Calculated properties

triclinic KGe₂SbBr₈ in P-1 was studied in r²SCAN+rVV10, where its calculated E_gap equals 1.71 eV. The point defect Hᵢ in monoclinic K₂Ag₄S₃ in C2/m was studied in r²SCAN with HSE06 band edges (remark: further charges may be stable), where its (+/-) transition level above the valence band equals 0.77 eV and its (+/-) transition level below the conduction band equals 0.10 eV. PuIBrCl in Imm2 was studied in r²SCAN+rVV10, where its hole effective mass along the b axis equals 4.0 m0 and its hole effective mass along a equals 27 m0. orthorhombic ZnCrO₄ in Cmcm was studied in r2SCAN, where its elastic modulus c44 equals 41.4 GPa, its elastic modulus c55 equals 42.9 GPa and its elastic modulus c66 equals 42.3 GPa. monoclinic PS in C2/c (external pressure of 1 GPa) was studied in HSE06+D3, where its calculated E_gap equals 2.87 eV. Within r²SCAN+rVV10, monoclinic C₆H₃N₃O₉ in P2₁ is found to have an energy above the convex hull of 625 meV/atom, a crystal binding energy relative to isolated atoms of 4.82 eV atom⁻¹ and a density of 2.03 g/cm3. Within r²SCAN + spin-orbit coupling, tetragonal Ba₉Ge₄O in I4/m (remark: The undoped crystal's own electrons and holes change the coefficient by 10 μV/K or more up to 10¹⁸ per cm³ at 300 K, up to 10²⁰ at 600 K and up to 10²⁰ at 900 K, and the second set's often at heavier doping and lower temperature too. Those values, of which some even have their sign reversed, hang on the gap, and on giving electrons and holes the same relaxation time. r2SCAN usually makes a gap too narrow. HSE06 gives these bands a gap of 0.39 eV) is found to have a S (undoped, 300 K) of -335 uV/K, a S (undoped, 600 K) of -214 uV/K and a S (undoped, 900 K) of -159 uV/K. monoclinic Hf₄PdCuP₂ in Pm was studied in r2SCAN, where its interband part of Im ε(ω) at a photon energy of 0.5 eV equals 60, its interband part of Im ε(ω) at a photon energy of 0.75 eV equals 41, its interband part of Im ε(ω) at a photon energy of 1 eV equals 31, its interband part of Im ε(ω) at a photon energy of 1.25 eV equals 21, its interband part of Im ε(ω) at a photon energy of 1.5 eV equals 16 and its interband part of Im ε(ω) at a photon energy of 2 eV equals 14. Within PBE0+SOC, Ba2SrIn3Sn3H3 in R3 is found to have a K_0 of 38 GPa. Within r2SCAN, tetragonal Nb₄Mo in I4/m is found to have a phonon-induced electrical resistivity parallel to the basal plane at 300 K of 19.30 μΩ cm, a phonon contribution to the c-axis resistivity at 300 K of 14.74 μΩ cm, an EPC constant λ of 0.951 and an electron mean free path at 300 K of 3.768 nm. Within HSE06, monoclinic Cd₃Zn₂Se₃STe in Cm (uniaxial [010] strain of +2%) is found to have a calculated E_gap of 1.41 eV. VIrAl2 in P4/mmm was studied in r2SCAN, where its principal component of the electric field gradient at the vanadium site equals 2.60 ×10²¹ V/m², its quadrupole asymmetry parameter for vanadium equals 0.00, its magnitude of the V quadrupole coupling constant equals 3.27 MHz, its highest ν_NQR(V) equals 0.700 MHz, its principal component of the electric field gradient at the aluminum site equals -0.54 ×10²¹ V/m² and its quadrupole asymmetry parameter for aluminum equals 0.00.